CoNbB (No. 63)
functional: r2SCAN
unit cell volume (12 atoms): 134.6 Å³

ordered Hg<sub>0.5</sub>Zn<sub>0.5</sub>S (No. 160)
functional: MACE-MPA-0 (machine-learned potential)
volume of the unit cell (hexagonal axes): 282.1 Å³
number of atoms in the cell: 12
volume per atom: 23.51 Å³

VInSr<sub>2</sub>O<sub>6</sub> (No. 123)
functional: r2SCAN
unit cell volume (Z = 1): 128.7 Å³
volume per atom: 12.87 Å³

InTlRh<sub>3</sub>Se<sub>2</sub> (No. 166)
functional: r2SCAN
unit-cell volume (hexagonal axes, 21 atoms): 403.4 Å³

GaSbTe (R-3m)
functional: r2SCAN+D4
volume of the conventional unit cell (hexagonal axes): 585.5 Å³
number of formula units Z: 6

ordered Cs<sub>0.75</sub>Rb<sub>0.25</sub>Br (No. 221)
functional: LDA
unit cell volume: 333.7 Å³
number of atoms in the cell: 8

NpIn<sub>3</sub>Br<sub>7</sub> (No. 8)
functional: r2SCAN+rVV10
cell volume: 746.5 Å³
number of atoms in the cell: 22

CuCoMnTe3 (P21/m)
functional: r2SCAN+rVV10
volume of the conventional unit cell (Z = 2): 284.0 Å³

AlScIn2N4 (R3m)
functional: PET-OMat-S+D3(BJ) (machine-learned potential)
unit-cell volume (hexagonal axes): 269.1 Å³
number of formula units Z: 3

Al<sub>3</sub>Ru<sub>4</sub>Ge (No. 47)
functional: r2SCAN
volume of the conventional unit cell (Z = 1): 106.2 Å³

K<sub>2</sub>MoO<sub>4</sub> (potassium molybdate) (No. 62)
functional: r2SCAN
cell volume V: 525.3 Å³
number of formula units Z: 4
volume per atom: 18.76 Å³

La3YTe4F4 (P2/m)
functional: PBEsol
unit cell volume: 317.9 Å³
number of formula units Z: 1

NaBaFeCmO<sub>6</sub> (No. 216)
functional: r2SCAN+U
cell volume (40 atoms): 535.6 Å³

TmNdSiO<sub>5</sub> (No. 15)
functional: r2SCAN
cell volume V (64 atoms): 875.5 Å³
volume per atom: 13.68 Å³

Ni2PdO4 (Cmmm)
functional: r2SCAN+rVV10
unit-cell volume (14 atoms): 145.6 Å³

HfCuGe2 (P4/nmm)
functional: r2SCAN
unit cell volume (Z = 2): 129.1 Å³